Computed values

Within r2SCAN, Ca2PdZn2 (space group C2/c) is found to have an absorption of a small sphere in water (400 to 700 nm) of 34 μm²/μm³ and an absorption of a small sphere in water (700 to 1350 nm) of 4.5 μm²/μm³.
Within r2SCAN, Ag5Au2Bi (space group Immm) is found to have an absorption of a small sphere in water (400 to 700 nm) of 21 μm²/μm³ and an absorption of a small sphere in water (700 to 1350 nm) of 3.0 μm²/μm³.
Within r2SCAN, Ti4NiInN2 (space group P-6m2) is found to have an absorption of a small sphere in water (400 to 700 nm) of 13 μm²/μm³ and an absorption of a small sphere in water (700 to 1350 nm) of 4.4 μm²/μm³.
Li3Rh2Ga3 (space group R3m) was studied in r2SCAN, where its absorption of a small sphere in water (400 to 700 nm) equals 28 μm²/μm³ and its absorption of a small sphere in water (700 to 1350 nm) equals 3.2 μm²/μm³.
Sr2Pt4AgGa3 (space group P-4m2) was studied in r2SCAN, where its absorption of a small sphere in water (400 to 700 nm) equals 24 μm²/μm³ and its absorption of a small sphere in water (700 to 1350 nm) equals 5.0 μm²/μm³.
Within r2SCAN, Sr2Rh4ZnAs3 (space group P-4m2) is found to have an absorption of a small sphere in water (400 to 700 nm) of 22 μm²/μm³ and an absorption of a small sphere in water (700 to 1350 nm) of 5.8 μm²/μm³.
Within r2SCAN, Hf2RhGe (space group P21/m) is found to have an absorption of a small sphere in water (400 to 700 nm) of 15 μm²/μm³ and an absorption of a small sphere in water (700 to 1350 nm) of 5.8 μm²/μm³.
Sc6RuPd (space group I4/mmm) was studied in r2SCAN, where its absorption of a small sphere in water (400 to 700 nm) equals 19 μm²/μm³ and its absorption of a small sphere in water (700 to 1350 nm) equals 7.6 μm²/μm³.
LaMg6In6 (space group Immm) was studied in r2SCAN, where its absorption of a small sphere in water (400 to 700 nm) equals 9.4 μm²/μm³ and its absorption of a small sphere in water (700 to 1350 nm) equals 2.9 μm²/μm³.
BaFeGa3 (space group Pm-3m) was studied in r2SCAN, where its absorption of a small sphere in water (400 to 700 nm) equals 11 μm²/μm³ and its absorption of a small sphere in water (700 to 1350 nm) equals 3.4 μm²/μm³.
Within r2SCAN, Sr2CaMg9 (space group R-3m) is found to have an absorption of a small sphere in water (400 to 700 nm) of 23 μm²/μm³ and an absorption of a small sphere in water (700 to 1350 nm) of 3.6 μm²/μm³.
RhGa5 (space group I4/mcm) was studied in r2SCAN, where its absorption of a small sphere in water (400 to 700 nm) equals 8.9 μm²/μm³ and its absorption of a small sphere in water (700 to 1350 nm) equals 4.3 μm²/μm³.
Within r2SCAN, LaRh2As (space group Cmcm) is found to have an absorption of a small sphere in water (400 to 700 nm) of 13 μm²/μm³ and an absorption of a small sphere in water (700 to 1350 nm) of 5.0 μm²/μm³.
Within r2SCAN, AuCu3-type TmPt3 is found to have an absorption of a small sphere in water (400 to 700 nm) of 7.5 μm²/μm³ and an absorption of a small sphere in water (700 to 1350 nm) of 5.9 μm²/μm³.
Pd15GaBi4 (space group P4/mmm) was studied in r2SCAN, where its absorption of a small sphere in water (400 to 700 nm) equals 12 μm²/μm³ and its absorption of a small sphere in water (700 to 1350 nm) equals 3.2 μm²/μm³.
Zr2Ni3Sn2 (space group R3m) was studied in r2SCAN, where its absorption of a small sphere in water (400 to 700 nm) equals 10 μm²/μm³ and its absorption of a small sphere in water (700 to 1350 nm) equals 4.3 μm²/μm³.
PdTeSe (space group P3m1) was studied in r2SCAN+rVV10, where its absorption of a small sphere in water (400 to 700 nm) equals 13 μm²/μm³ and its absorption of a small sphere in water (700 to 1350 nm) equals 3.1 μm²/μm³.
SrIn2Al2 (space group I4/mmm) was studied in r2SCAN, where its absorption of a small sphere in water (400 to 700 nm) equals 9.1 μm²/μm³ and its absorption of a small sphere in water (700 to 1350 nm) equals 4.3 μm²/μm³.
LaYPd2 (space group P21/m) was studied in r2SCAN, where its absorption of a small sphere in water (400 to 700 nm) equals 19 μm²/μm³ and its absorption of a small sphere in water (700 to 1350 nm) equals 7.6 μm²/μm³.
YMgCu2 (space group Fm-3m) was studied in r2SCAN, where its absorption of a small sphere in water (400 to 700 nm) equals 31 μm²/μm³ and its absorption of a small sphere in water (700 to 1350 nm) equals 4.6 μm²/μm³.
ordered ScSn0.5Ge0.5 (space group P21/m) was studied in r2SCAN, where its absorption of a small sphere in water (400 to 700 nm) equals 13 μm²/μm³ and its absorption of a small sphere in water (700 to 1350 nm) equals 7.3 μm²/μm³.
Within r2SCAN, Y4Mg3Ru2 (space group P2/m) is found to have an absorption of a small sphere in water (400 to 700 nm) of 20 μm²/μm³ and an absorption of a small sphere in water (700 to 1350 nm) of 5.8 μm²/μm³.
Zr3AgC (space group Cmcm) was studied in r2SCAN, where its absorption of a small sphere in water (400 to 700 nm) equals 19 μm²/μm³ and its absorption of a small sphere in water (700 to 1350 nm) equals 5.4 μm²/μm³.
Within r2SCAN, Fe6NiIr (space group Cmmm) is found to have an absorption of a small sphere in water (400 to 700 nm) of 14 μm²/μm³ and an absorption of a small sphere in water (700 to 1350 nm) of 4.9 μm²/μm³.
Within r2SCAN, CaRh4Ga6 (space group P-6m2) is found to have an absorption of a small sphere in water (400 to 700 nm) of 18 μm²/μm³ and an absorption of a small sphere in water (700 to 1350 nm) of 3.8 μm²/μm³.
W2Mo5 (space group R-3m) was studied in r2SCAN, where its absorption of a small sphere in water (400 to 700 nm) equals 9.2 μm²/μm³ and its absorption of a small sphere in water (700 to 1350 nm) equals 4.8 μm²/μm³.
Within r2SCAN, Ca5Si7 (space group P-62m) is found to have an absorption of a small sphere in water (400 to 700 nm) of 10 μm²/μm³ and an absorption of a small sphere in water (700 to 1350 nm) of 7.6 μm²/μm³.
Within r2SCAN, LaPtGe2 (space group Cmcm) is found to have an absorption of a small sphere in water (400 to 700 nm) of 17 μm²/μm³ and an absorption of a small sphere in water (700 to 1350 nm) of 6.9 μm²/μm³.
Zr3Cu4Ga2 (space group C2/m) was studied in r2SCAN, where its absorption of a small sphere in water (400 to 700 nm) equals 17 μm²/μm³ and its absorption of a small sphere in water (700 to 1350 nm) equals 6.0 μm²/μm³.
Ti2CoRh (space group P4/mmm) was studied in r2SCAN, where its absorption of a small sphere in water (400 to 700 nm) equals 9.4 μm²/μm³ and its absorption of a small sphere in water (700 to 1350 nm) equals 6.4 μm²/μm³.
Within r2SCAN, Ti6SiC4 (space group Cmcm) is found to have an absorption of a small sphere in water (400 to 700 nm) of 12 μm²/μm³ and an absorption of a small sphere in water (700 to 1350 nm) of 5.3 μm²/μm³.
PrOs4B4 (space group P42/n) was studied in r2SCAN, where its absorption of a small sphere in water (400 to 700 nm) equals 8.7 μm²/μm³ and its absorption of a small sphere in water (700 to 1350 nm) equals 3.4 μm²/μm³.